DFT results

TbSeBr (space group Pmmn) / DD-RSH-CAM (remark: 4f levels left out) / calculated band gap by DD-RSH-CAM 3.85 eV